Calculated properties

V2In in I4/mmm, tetragonal, (100) facet, t_film = 4.7 Å by PBEsol+DMFT → electronic specific heat coefficient Cel/T 7.872 mJ/(mol K²)
MoInO4 in I41md, tetragonal by PBEsol+DMFT → electronic specific heat coefficient Cel/T 14.346 mJ/(mol K²)
V2MoTe6 in C2/m by PBEsol+DMFT → electronic specific heat coefficient Cel/T 6.723 mJ/(mol K²)
Hf2FeSi in Amm2, orthorhombic by PBEsol+DMFT → electronic specific heat coefficient Cel/T 7.260 mJ/(mol K²)
NbCu3 in Pm-3m, cubic, constrained to the NbRu3 lattice by PBEsol+DMFT → electronic specific heat coefficient Cel/T 28.616 mJ/(mol K²)
TaTiB4 in Pmmm, orthorhombic, superlattice with a 1 + 1 repeat by PBEsol+DMFT → electronic specific heat coefficient Cel/T 3.624 mJ/(mol K²)
Ti3InO in Cmcm, orthorhombic, under 3 GPa by PBEsol+DMFT → electronic specific heat coefficient Cel/T 9.470 mJ/(mol K²)
Ca2Co2Cu in Immm by PBEsol+DMFT → electronic specific heat coefficient Cel/T 32.635 mJ/(mol K²)
WCo7 in Fm-3m, cubic, under biaxial strain of +2% in the (001) plane, other dimensions fixed by PBEsol+DMFT → electronic specific heat coefficient Cel/T 81.92 mJ/(mol K²)
TaPd8 in I4/mmm, tetragonal, (100) facet, t_film = 8.2 Å by PBEsol+DMFT → electronic specific heat coefficient Cel/T 14.067 mJ/(mol K²)
Ti3Sn in Pm-3m, -1.2% biaxial strain in the (110) plane by PBEsol+DMFT → electronic specific heat coefficient Cel/T 18.392 mJ/(mol K²)
LaTi2AlC in P4/mmm by PBEsol+DMFT → electronic specific heat coefficient Cel/T 17.940 mJ/(mol K²)
CrCuAl in P4/nmm by PBEsol+DMFT → electronic specific heat coefficient Cel/T 3.129 mJ/(mol K²)
AlB2-type CrB2 in P6/mmm by PBEsol+DMFT → electronic specific heat coefficient Cel/T 18.228 mJ/(mol K²); vs lab value: Sommerfeld coefficient = 13.59 mJ/(mol K²)
ReNiSn in P-43m, cubic, under 20 GPa by PBEsol+DMFT → electronic specific heat coefficient Cel/T 8.040 mJ/(mol K²)
ZrNi4P2 in P42/mnm, (001) surface, 3.5 Å film by PBEsol+DMFT → electronic specific heat coefficient Cel/T 20.685 mJ/(mol K²)
Ti4Rh in R-3m, rhombohedral by PBEsol+DMFT → electronic specific heat coefficient Cel/T 16.895 mJ/(mol K²)
NbV2P in Cmcm, orthorhombic by PBEsol+DMFT → electronic specific heat coefficient Cel/T 6.504 mJ/(mol K²)
L12 Ni3Pd in Pm-3m, cubic by PBEsol+DMFT → electronic specific heat coefficient Cel/T 107.80 mJ/(mol K²)
Ir3Co in P-6m2, hexagonal, (11-20) facet, t_film = 4.0 Å by PBEsol+DMFT → electronic specific heat coefficient Cel/T 30.100 mJ/(mol K²)
DyCoSi3 in I4mm, tetragonal by PBEsol+DMFT → electronic specific heat coefficient Cel/T 3.875 mJ/(mol K²)
IrCoGeO6 in P-31m, trigonal by PBEsol+DMFT → electronic specific heat coefficient Cel/T 28.710 mJ/(mol K²)
Y2Ru4Ge2AsP in Amm2, orthorhombic by PBEsol+DMFT → electronic specific heat coefficient Cel/T 7.89 mJ/(mol K²)
B19 TiAu in Pmma, +1% biaxial strain in the (001) plane by PBEsol+DMFT → electronic specific heat coefficient Cel/T 16.208 mJ/(mol K²)